First-principles data

| formula | space group | functional | unit cell volume [Å³] | number of atoms in the cell |
|---|---|---|---|---|
| beta-cadmium tellurite | Pnma | HSE06+D3 | 1160 | 80 |